With r2SCAN+U+rVV10, with HSE06's ε∞, we obtain for W5Li7O16 (P1) a static dielectric constant κ of 15.1.
With r²SCAN, we obtain for AlPdMg (Pnma) a size of the Pd NMR quadrupolar coupling CQ of 74.2 MHz, a highest Pd NQR frequency of 22.3 MHz, a principal component of the electric field gradient at the aluminum site of -1.44 ×10²¹ V/m², a ηQ(Al) of 0.95, a size of the Al NMR quadrupolar coupling CQ of 5.09 MHz and a highest Al NQR frequency of 1.36 MHz.